With r2SCAN meta-GGA, we obtain for orthorhombic B4TaTi2 [Immm] a Ti 3d projected DOS at the Fermi level (states/eV per Ti atom) of 0.62, a Ta 5d projected DOS at the Fermi level (states/eV per Ta atom) of 0.36 and a B 2p projected DOS at the Fermi level (states/eV per B atom) of 0.063.

Calculations on rhombohedral As3La8NTe4 [R-3m] with r²SCAN+rVV10 yield a Te 5p projected DOS at the Fermi level (states/eV per Te atom) of 0.068.

Calculations on orthorhombic Ag3Ga8In3 [Immm] with r2SCAN meta-GGA yield an Ag 4d projected DOS at the Fermi level (states/eV per Ag atom) of 0.057, an In 5s projected DOS at the Fermi level (states/eV per In atom) of 0.17, an In 5p projected DOS at the Fermi level (states/eV per In atom) of 0.26, a Ga 4s projected DOS at the Fermi level (states/eV per Ga atom) of 0.081 and a Ga 4p projected DOS at the Fermi level (states/eV per Ga atom) of 0.28.

With r2SCAN meta-GGA, we obtain for monoclinic BGa2Ir2Sr2 [C2/m] a Sr 4d projected DOS at the Fermi level (states/eV per Sr atom) of 0.38, an Ir 5d projected DOS at the Fermi level (states/eV per Ir atom) of 0.35, a Ga 4s projected DOS at the Fermi level (states/eV per Ga atom) of 0.057, a Ga 4p projected DOS at the Fermi level (states/eV per Ga atom) of 0.46 and a B 2p projected DOS at the Fermi level (states/eV per B atom) of 0.28.

With r2SCAN meta-GGA, we obtain for monoclinic Fe6Si5 [C2/m] a Fe 3d projected DOS at the Fermi level (states/eV per Fe atom) of 0.68 and a Si 3p projected DOS at the Fermi level (states/eV per Si atom) of 0.15.

With r2SCAN meta-GGA, we obtain for tetragonal GaMg2RhSr [P4/mmm] a Sr 4d projected DOS at the Fermi level (states/eV per Sr atom) of 0.88, a Rh 4d projected DOS at the Fermi level (states/eV per Rh atom) of 0.43, a Ga 4s projected DOS at the Fermi level (states/eV per Ga atom) of 0.013 and a Ga 4p projected DOS at the Fermi level (states/eV per Ga atom) of 0.49.

Calculations on hexagonal Sn6Ta6Zr [P6/mmm] with r2SCAN meta-GGA yield a Zr 4d projected DOS at the Fermi level (states/eV per Zr atom) of 0.55, a Ta 5d projected DOS at the Fermi level (states/eV per Ta atom) of 0.60, a Sn 5s projected DOS at the Fermi level (states/eV per Sn atom) of 0.009 and a Sn 5p projected DOS at the Fermi level (states/eV per Sn atom) of 0.083.

Calculations on triclinic Cu2MnO24P6V3 [P1] with r²SCAN+U yield a Cu 3d projected DOS at the Fermi level (states/eV per Cu atom) of 2.79, a Mn 3d projected DOS at the Fermi level (states/eV per Mn atom) of 0.068, a V 3d projected DOS at the Fermi level (states/eV per V atom) of 0.53, a P 3p projected DOS at the Fermi level (states/eV per P atom) of 0.015 and an O 2p projected DOS at the Fermi level (states/eV per O atom) of 0.060.

Calculations on tetragonal MoNb2Ti [P4/mmm] with r2SCAN meta-GGA yield a Ti 3d projected DOS at the Fermi level (states/eV per Ti atom) of 1.45, a Nb 4d projected DOS at the Fermi level (states/eV per Nb atom) of 0.99 and a Mo 4d projected DOS at the Fermi level (states/eV per Mo atom) of 0.73.

Calculations on monoclinic Ni3Sb2Te2 [C2/m] with r2SCAN meta-GGA yield a Ni 3d projected DOS at the Fermi level (states/eV per Ni atom) of 0.58, a Sb 5s projected DOS at the Fermi level (states/eV per Sb atom) of 0.094, a Sb 5p projected DOS at the Fermi level (states/eV per Sb atom) of 0.39, a Te 5s projected DOS at the Fermi level (states/eV per Te atom) of 0.045 and a Te 5p projected DOS at the Fermi level (states/eV per Te atom) of 0.45.

Calculations on tetragonal As4CrLa2Ni3 [P-4m2] with r2SCAN meta-GGA yield a La 5d projected DOS at the Fermi level (states/eV per La atom) of 0.27, a La 4f projected DOS at the Fermi level (states/eV per La atom) of 0.072, a Cr 3d projected DOS at the Fermi level (states/eV per Cr atom) of 0.66, a Ni 3d projected DOS at the Fermi level (states/eV per Ni atom) of 0.51, an As 4s projected DOS at the Fermi level (states/eV per As atom) of 0.029 and an As 4p projected DOS at the Fermi level (states/eV per As atom) of 0.23.

With r2SCAN meta-GGA, we obtain for orthorhombic GeS4Y6 [Cmcm] an Y 4d projected DOS at the Fermi level (states/eV per Y atom) of 0.67, a Ge 4s projected DOS at the Fermi level (states/eV per Ge atom) of 0.010, a Ge 4p projected DOS at the Fermi level (states/eV per Ge atom) of 0.094 and a S 3p projected DOS at the Fermi level (states/eV per S atom) of 0.059.

With r2SCAN meta-GGA, we obtain for tetragonal Hf2NbZr [P4/mmm] a Hf 5d projected DOS at the Fermi level (states/eV per Hf atom) of 1.16, a Zr 4d projected DOS at the Fermi level (states/eV per Zr atom) of 1.44 and a Nb 4d projected DOS at the Fermi level (states/eV per Nb atom) of 1.18.

With r2SCAN meta-GGA, we obtain for monoclinic Fe19P12Th5 [C2/m] a Th 6d projected DOS at the Fermi level (states/eV per Th atom) of 0.22, a Th 5f projected DOS at the Fermi level (states/eV per Th atom) of 0.18, a Fe 3d projected DOS at the Fermi level (states/eV per Fe atom) of 0.56 and a P 3p projected DOS at the Fermi level (states/eV per P atom) of 0.098.

With r2SCAN meta-GGA, we obtain for La2Ni4Ga3Sn [P-4m2] a Sn 5p projected DOS at the Fermi level (states/eV per Sn atom) of 0.35.

Calculations on tetragonal Hf2MoZn [P4/mmm] with r2SCAN meta-GGA yield a Hf 5d projected DOS at the Fermi level (states/eV per Hf atom) of 0.80, a Mo 4d projected DOS at the Fermi level (states/eV per Mo atom) of 0.88 and a Zn 3d projected DOS at the Fermi level (states/eV per Zn atom) of 0.020.